According to r²SCAN, orthorhombic cerium gallium niobium nitride Ce2GaNbN5 (space group Cmc21) has a nearest neighbours (Ga–N) of 1.90 Å, a nearest neighbours (Nb–N) of 1.97 Å and a nearest neighbours (Ce–N) of 2.35 Å.
At the r²SCAN+rVV10 level, trigonal scandium selenide Sc2Se3 (space group P-3m1) shows a nearest neighbours (Sc–Se) of 2.60 Å.
At the r²SCAN level, orthorhombic molybdenum ruthenium silicide Mo2RuSi (space group Immm) shows a nearest neighbours (Ru–Si) of 2.59 Å and a nearest neighbours (Mo–Mo) of 2.60 Å.
According to r²SCAN, Nd4Cu(TeO3)5Cl3 (space group C2) has a nearest neighbours (Te–O) of 1.88 Å, a nearest neighbours (Cu–Cl) of 2.27 Å and a nearest neighbours (Nd–O) of 2.36 Å.
According to r²SCAN+rVV10, rhombohedral indium chromium telluride InCrTe2 (space group R-3m) has a nearest neighbours (Cr–Te) of 2.83 Å and a nearest neighbours (In–Te) of 3.17 Å.
At the r²SCAN+U level, triclinic bismuth plutonium oxide Bi6PuO12 (space group P-1) shows a nearest neighbours (Pu–O) of 1.87 Å and a nearest neighbours (Bi–O) of 2.11 Å.
According to r²SCAN, monoclinic cesium neptunium oxide CsNp2O7 (space group P2/m) has a nearest neighbours (Np–O) of 1.80 Å and a nearest neighbours (Cs–O) of 3.15 Å.
According to r²SCAN, orthorhombic YScPtCu intermetallic (space group Amm2) has a nearest neighbours (Pt–Cu) of 2.68 Å, a nearest neighbours (Sc–Cu) of 2.85 Å and a nearest neighbours (Y–Pt) of 2.87 Å.